Crystal & Symmetry & Theory & Result \\
\hline
ordered In$_{2}$Se$_{0.5}$S$_{2.5}$ & Pmmn & r2SCAN+rVV10 & electron density of states mass 0.14 m_e; effective density of conduction states at 300 K 1.3e+18 per cm³; distance to the next conduction band 1.25 eV; hole mass 0.99 m_e; hole density of states mass 2.0 m_e; effective density of valence states at 300 K 7.3e+19 per cm³ \\
C$_{12}$H$_{18}$N$_{2}$O$_{2}$ & P2$_{1}$/c & r2SCAN+rVV10 & electron density of states mass 11 m_e; effective density of conduction states at 300 K 9e+20 per cm³; distance to the next conduction band 0.00 eV; hole mass 7.5 m_e; hole density of states mass 7.8 m_e; effective density of valence states at 300 K 5.4e+20 per cm³ \\
MnO$_{2}$Rb & P$\bar{1}$ & r2SCAN+U & electron density of states mass 6.2 m_e; effective density of conduction states at 300 K 3.8e+20 per cm³; distance to the next conduction band of its spin 0.00 eV; hole mass 37 m_e; hole density of states mass 15 m_e; effective density of valence states at 300 K 1.5e+21 per cm³ \\
Cl$_{8}$Li$_{5}$Ni & Cmmm & r2SCAN+U & electron density of states mass 3.2 m_e; effective density of conduction states at 300 K 1.5e+20 per cm³; distance to the conduction bottom of the other spin 1.82 eV; hole mass 11 m_e; hole density of states mass 8.5 m_e; effective density of valence states at 300 K 6.3e+20 per cm³ \\
La2NiAlO6 & C2/m & r2SCAN+U & electron density of states mass 1.6 m_e; effective density of conduction states at 300 K 5e+19 per cm³; distance to the next conduction band of its spin 4.23 eV; distance to the conduction bottom of the other spin 1.71 eV; hole mass 2.1 m_e; hole density of states mass 2.9 m_e \\
Sc3SbO7 & Cmcm & DFT (r2SCAN) & electron density of states mass 2.7 m_e; effective density of conduction states at 300 K 1.1e+20 per cm³; distance to the next conduction band 0.28 eV; hole mass 1.5 m_e; hole density of states mass 1.7 m_e; effective density of valence states at 300 K 5.5e+19 per cm³ \\
NaCaBrCl2 & P21/m & r2SCAN+rVV10 & electron density of states mass 0.44 m_e; effective density of conduction states at 300 K 7.4e+18 per cm³; distance to the next conduction band 0.52 eV; hole mass 6.0 m_e; hole density of states mass 7.8 m_e; effective density of valence states at 300 K 5.5e+20 per cm³ \\
CoCs$_{2}$O$_{4}$Zn & Fddd & r2SCAN+U & electron density of states mass 11 m_e; effective density of conduction states at 300 K 9.6e+20 per cm³; distance to the next conduction band of its spin 0.00 eV; hole mass 7.7 m_e; hole density of states mass 8.3 m_e; effective density of valence states at 300 K 6e+20 per cm³ \\
ordered Na$_{0.75}$Li$_{0.25}$AgCl$_{2}$ & R$\bar{3}$m & DFT (r2SCAN) & electron density of states mass 0.39 m_e; effective density of conduction states at 300 K 6e+18 per cm³; distance to the next conduction band 1.39 eV; hole mass 2.8 m_e; hole density of states mass 6.9 m_e; effective density of valence states at 300 K 4.6e+20 per cm³ \\
BiCoO$_{8}$P$_{2}$ & P$\bar{3}$m1 & r2SCAN+U & electron density of states mass 5.2 m_e; effective density of conduction states at 300 K 2.9e+20 per cm³; distance to the next conduction band of its spin 0.08 eV; hole mass 3.6 m_e; hole density of states mass 5.8 m_e; effective density of valence states at 300 K 3.5e+20 per cm³ \\
Cl$_{6}$K$_{2}$SnTl$_{2}$ & C2/m & r2SCAN+rVV10 & electron density of states mass 0.78 m_e; effective density of conduction states at 300 K 1.7e+19 per cm³; distance to the next conduction band 0.70 eV; hole mass 1.9 m_e; hole density of states mass 4.0 m_e; effective density of valence states at 300 K 2e+20 per cm³ \\
Na2MgZrTe4 & P2/m & r2SCAN+rVV10 & electron density of states mass 0.82 m_e; effective density of conduction states at 300 K 1.9e+19 per cm³; distance to the next conduction band 0.96 eV; hole mass 0.47 m_e; hole density of states mass 1.2 m_e; effective density of valence states at 300 K 3.5e+19 per cm³ \\
tetragonal BaF$_{4}$Sn & - & r2SCAN+rVV10 & electron density of states mass 1.9 m_e; effective density of conduction states at 300 K 6.6e+19 per cm³; distance to the next conduction band 0.00 eV; hole mass 2.5 m_e; hole density of states mass 9.2 m_e; effective density of valence states at 300 K 7.1e+20 per cm³ \\
ordered Sn$_{0.25}$Ge$_{0.75}$Br$_{2}$ & R$\bar{3}$m & r2SCAN+rVV10 & electron density of states mass 0.53 m_e; effective density of conduction states at 300 K 9.7e+18 per cm³; distance to the next conduction band 0.85 eV; hole mass 2.3 m_e; hole density of states mass 7.5 m_e; effective density of valence states at 300 K 5.2e+20 per cm³ \\
O$_{14}$P$_{2}$Sr$_{2}$Te$_{2}$Zn$_{3}$ & P2$_{1}$/c & DFT (r2SCAN) & electron density of states mass 1.6 m_e; effective density of conduction states at 300 K 4.9e+19 per cm³; distance to the next conduction band 0.01 eV; hole mass 11 m_e; hole density of states mass 15 m_e; effective density of valence states at 300 K 1.5e+21 per cm³ \\
Br$_{5}$CoK$_{2}$ & I4mm & r2SCAN+U+rVV10 & electron density of states mass 2.1 m_e; effective density of conduction states at 300 K 7.7e+19 per cm³; distance to the next conduction band of its spin 3.79 eV; distance to the conduction bottom of the other spin 2.02 eV; hole mass 0.51 m_e; hole density of states mass 1.7 m_e \\
BaO$_{3}$Ti & P$\bar{3}$m1 & DFT (r2SCAN) & electron density of states mass 0.97 m_e; effective density of conduction states at 300 K 2.4e+19 per cm³; distance to the next conduction band 0.08 eV; hole mass 4.5 m_e; hole density of states mass 5.6 m_e; effective density of valence states at 300 K 3.4e+20 per cm³ \\